Compound & Space group & System & Theory & Remark & Result & experiment \\
\hline
monoclinic Sr2YAg5S6 & C2/m & La replacing Sr & HSE & further charges may be stable & ε(0/1+) − Ev 2.26 eV; Ec − ε(0/1+) 0.03 eV & - \\
HfGeSe3 & Pnma & - & r²SCAN+rVV10 & - & electron DOS effective mass 1.9 m₀; effective density of states at the conduction band edge at 300 K 6.4e+19 cm^-3; gap to the next-higher conduction band 0.00 eV; effective mass (holes) 1.4 m₀; hole DOS mass mdh 2.7 m₀; 300 K effective density of valence-band states NV 1.1e+20 cm^-3 & - \\
triclinic KMnHP3O10 & P-1 & - & HSE & - & size of the largest magnetic moment inside any manganese atomic sphere 3.37 μB & - \\
monoclinic KPbTiCl6 & Cc & - & HSE & - & size of the largest magnetic moment inside any titanium atomic sphere 0.81 μB & - \\
monoclinic CaBi2S4 & C2/m & - & r²SCAN & - & E_form -1.0 eV/atom & - \\
orthorhombic SrCuGa2Si & Imm2 & - & r²SCAN & - & ε″ (interband, 0.5 eV) 29; ε″ (interband, 0.75 eV) 28; ε″ (interband, 1 eV) 18; ε″ (interband, 1.25 eV) 15; ε″ (interband, 1.5 eV) 17; ε″ (interband, 2 eV) 17 & - \\
LiScHfS4 & Imma & - & r²SCAN shifted to the HSE06 gap & - & refractive index n (λ → ∞) 2.49; ε_inf 6.22; refractive index at a wavelength of 589 nm 2.73; Δn(λ → ∞) 0.080; birefringence at 589 nm 0.144; energy at which direct absorption first reaches 1 per micrometre 2.35 eV & - \\
tetragonal Ca2PdAl7 & P-4m2 & - & r²SCAN & - & theoretical bandgap energy 0.0 eV & - \\
monoclinic Ga2CrMoO6 & C2/c & - & r²SCAN+U & - & C11 243 GPa; C12 147 GPa; C13 124 GPa; C22 272 GPa; C23 142 GPa; C33 295 GPa & - \\
α-SnO & P4/nmm & Ga on Sn's site next to a vacancy of O & HSE & - & spin magnetic moment in the +1 charge state 0 μB; spin magnetic moment in the -1 charge state 0 μB & - \\
cubic Sr3LaP3 & P2_13 & - & r²SCAN+rVV10 & - & La-site Vzz -3.42 ×10²¹ V/m²; (Vxx − Vyy)/Vzz at the La site 0.00; La quadrupolar coupling constant CQ (absolute value) 17.1 MHz; highest NQR transition frequency for La 3.65 MHz; P-site Vzz 2.53 ×10²¹ V/m²; (Vxx − Vyy)/Vzz at the P site 0.19 & - \\
rhombohedral Ge4OF6 & R3 & - & rev-vdW-DF2 & - & atomic volume 20 A^3/atom & - \\
monoclinic La4Ir2Zn & Cm & - & r²SCAN & - & electron occupation of the 5d subshell per lanthanum atom 2.2; occupied La 5d band center relative to the Fermi level -2.06 eV; electron occupation of the 4f subshell per lanthanum atom 0.2; occupied La 4f band center relative to the Fermi level -1.99 eV; electron occupation of the 5d subshell per iridium atom 8.0; occupied Ir 5d band center relative to the Fermi level -2.60 eV & - \\
monoclinic C4H7BrINS2 & Cc & - & r²SCAN+rVV10 & - & C46 -0.6 GPa & - \\
rhombohedral CaBi(BO3)2 & R-3 & - & HSE & - & ε_inf 4.25; real part of the refractive index 2.06; birefringence 0.358; reflectance R (hν < Eg) 0.120; electronic dipole polarizability 15.1 Å³ per formula unit & - \\
tetragonal LuFe2Si2(001) & I4/mmm & top layer a half layer of Lu, then Si & r²SCAN & - & work function φ 2.9 eV & - \\
orthorhombic Zr2O(PO4)2 & Cmce & temperature: 600 K & r²SCAN & - & frequency at 50% cumulative lattice thermal conductivity 80 cm⁻¹; frequency at 90% cumulative lattice thermal conductivity 292 cm⁻¹ & - \\
tetragonal BaSrAg2Te2F2 & P4mm & Ni replacing Ag & r²SCAN with HSE06 band edges & - & zero-phonon line for hole capture in charge state -1 1.57 eV; relaxation energy E_rel (hole capture, initial charge -1) 0.29 eV; average phonon energy ⟨ħω⟩ for hole trapping at a defect of charge -1 15 meV; lower-bound Huang-Rhys factor for capture of a hole by the defect with charge -1 20.2; crossing-point barrier for nonradiative multiphonon hole capture by the center in charge state -1 1.37 eV; Eem (radiative h⁺ capture, initial charge -1) 1.27 eV & - \\
cubic Ca3PN(110) deposited on cubic AlAs(110) & - & - & r²SCAN+rVV10 & - & work of interfacial separation 0.93 J/m²; minimum distance across the interface d_min 1.80 Å; interface dipole potential step ΔV -2.27 eV & - \\
orthorhombic LaTiO3 & Pnma & - & r²SCAN+U & - & centroid of the La-projected phonon DOS 124 cm⁻¹; centroid of the Ti-projected phonon DOS 303 cm⁻¹; centroid of the O-projected phonon DOS 373 cm⁻¹ & - \\
monoclinic BaPt2SnSb & P2_1/m & - & r²SCAN & - & optical reflectivity R at 450 nm 33 %; optical reflectivity R at 550 nm 51 %; optical reflectivity R at 633 nm 60 %; optical reflectivity R at 650 nm 61 % & - \\
rhombohedral InSbTe2(11-20) & R3m & 10.7-Å-thick slab & GGA-PBEsol & - & specific surface energy 0.3 J/m² & - \\
AlAs0.875Sb0.125/GaAs0.8125Sb0.1875 interface on a (001) GaAs substrate & - & - & HSE06 + spin-orbit coupling & - & electron barrier from AlAs0.875Sb0.125 into GaAs0.8125Sb0.1875 -0.029 eV; hole barrier from AlAs0.875Sb0.125 into GaAs0.8125Sb0.1875 -0.606 eV; theoretical band gap Eg of AlAs0.875Sb0.125 1.624 eV; theoretical band gap Eg of GaAs0.8125Sb0.1875 0.989 eV & - \\
beta-SiC & - & Sb replacing C, in the growth regime where the defect forms most readily & r²SCAN with HSE06 band edges & further charges may be stable & ΔEf(q = +1) with the Fermi energy at the VBM 4.91 eV; ΔEf(q = 0) with the Fermi energy at the VBM 7.10 eV & - \\
hexagonal NaZnP & P6_3/mmc & - & r²SCAN & - & density ρ 3.32 g/cm³; energy relative to the most stable decomposition products -104 meV atom⁻¹; cohesive energy Ec 2.53 eV/atom & - \\
cubic Fe3Ir4Al8 & Pm-3m & - & r²SCAN & - & density ρ 9.51 g/cm³ & - \\
tetragonal TaMnNi6 & P4/mmm & - & r²SCAN & metallic, and in good metals electrons carry most of the heat & K/G 2.08; vl 5.73 km s⁻¹; transverse elastic wave velocity vt 3.10 km s⁻¹; vm 3.46 km s⁻¹; θD 455 K; theoretical minimum κL 1.3 W/(m K) & - \\
tetragonal Sr3YSn12 & P4/mmm & - & r²SCAN & - & C11 75.2 GPa; C12 35.5 GPa; C13 35.0 GPa; C33 77.5 GPa; C44 32.4 GPa; C66 29.5 GPa & - \\
rhombohedral Sc2NiZn3 & R-3m & - & r²SCAN & - & Ni quadrupolar coupling constant CQ (absolute value) 1.93 MHz; highest NQR transition frequency for Ni 0.963 MHz; Zn-site Vzz -2.41 ×10²¹ V/m²; (Vxx − Vyy)/Vzz at the Zn site 0.56; Zn quadrupolar coupling constant CQ (absolute value) 7.10 MHz; highest NQR transition frequency for Zn 2.02 MHz & - \\
tetragonal LaCo2BP & I4mm & - & r²SCAN & - & ħω_p (intraband, unscreened) 3.03 eV; minimum unscreened plasma energy over polarizations 2.73 eV; lowest volume plasmon energy Ep 14.11 eV; solar absorptance of an opaque sample 48 %; daylight transmittance of a 10 nm film 28 %; spectral width of the indefinite-permittivity range 0.00 eV & - \\
tetragonal ThRhSi3 & I4mm & - & PBEsol + spin-orbit coupling & - & electron–phonon coupling constant λ 0.37; partial λ of the lowest three phonon branches relative to λ_tot 24 %; superconducting transition temperature 0.17 K; anisotropic superconducting transition temperature 0.18 K; McMillan superconducting critical temperature 0.21 K; superconducting transition temperature from the Allen–Dynes formula 0.21 K & superconducting temperature 1.76 K (tI10) \\
rhombohedral Au3SbS3 & R3c & - & r²SCAN & - & shear modulus G 14.2 GPa; Young's modulus E 37.1 GPa; Poisson's ratio σ 0.31; density ρ 8.37 g/cm³; B 31.4 GPa; universal anisotropy index A^U 0.49 & - \\